Task: estimate the LDA result for NiAs-type CrSb (P63/mmc) (remark: other calculations of this phase find no net moment).
Answer: magnetic moment per formula unit 2.29 μB

Q: What does r2SCAN give for Be4ZnS5 (P21, #4)?
A: The magnetic moment per formula unit is 0.00 μB.

Q: What does r2SCAN give for Pt2Co (P-3m1, #164)?
A: The magnetic moment per formula unit is 0.00 μB.

Q: What does r²SCAN+rVV10 give for In2PdCs3As3 (P-62m, #189)?
A: The magnetic moment per formula unit is 0.00 μB.

Task: estimate the r²SCAN+U result for Mo4Tl2O13 (R3, #146).
Answer: magnetic moment per formula unit 0.00 μB

Q: What does r2SCAN give for Ca2NpS4 (Pbam)?
A: The magnetic moment per formula unit is 3.00 μB.

Task: estimate the r2SCAN result for Mg2HfZrO6 (R3).
Answer: magnetic moment per formula unit 0.00 μB

Task: estimate the LDA result for Heusler Co2FeGe (Fm-3m).
Answer: magnetic moment per formula unit 4.96 μB

Q: What does r2SCAN give for Zn7Fe40Ti (Cm, #8) (remark: the magnetic order is undecided)?
A: The magnetic moment per formula unit is 103.08 μB.

Q: What does r2SCAN give for Pt2IrV (Ama2, #40)?
A: The magnetic moment per formula unit is 0.00 μB.

Q: What does r2SCAN give for TiAu3 (I4/mmm)?
A: The magnetic moment per formula unit is 0.00 μB.

Task: estimate the r2SCAN result for Hf10B5Se6 (P-3m1).
Answer: magnetic moment per formula unit 0.00 μB

Q: What does r2SCAN give for Ga2TiGe (I4/mmm, #139)?
A: The magnetic moment per formula unit is 0.00 μB.

Q: What does r²SCAN+U give for NiGeRuO5 (P-1, #2)?
A: The magnetic moment per formula unit is 0.00 μB.

Task: estimate the r2SCAN result for V4Fe5Al (P4/mmm).
Answer: magnetic moment per formula unit 0.00 μB

Q: What does r²SCAN+U give for V5CuK4O15Cl (P4, #75)?
A: The magnetic moment per formula unit is 1.00 μB.

Task: estimate the TM result for CoFeTaSi (F-43m, #216).
Answer: magnetic moment per formula unit 2.00 μB

Task: estimate the r2SCAN result for Ti2Ga2O7 (P21/c, #14).
Answer: magnetic moment per formula unit 0.00 μB

Task: estimate the optB88-vdW result for PtFe2Co3 (P3m1, #156) (remark: another spin order may be lower).
Answer: magnetic moment per formula unit 10.65 μB

Q: What does LDA give for Al4Ag2PtCo (P4mm, #99)?
A: The magnetic moment per formula unit is 0.49 μB.

Q: What does PBE give for Bi3SrCs2 (P63/mmc, #194)?
A: The magnetic moment per formula unit is 0.00 μB.

Task: estimate the r²SCAN+rVV10 result for K4SnSe4 (Pnma).
Answer: magnetic moment per formula unit 0.00 μB

Q: What does r²SCAN+rVV10 give for gamma′-trinickel aluminide (Pm-3m, #221)?
A: The magnetic moment per formula unit is 0.88 μB.

Q: What does r²SCAN+U give for Cu2Ta2O7 (P-1) (remark: the magnetic order is undecided)?
A: The magnetic moment per formula unit is 1.00 μB.